With r2SCAN+U+rVV10, we obtain for W2Cs2O7 (space group P21212) a net magnetic moment of 0.00 μB per formula unit.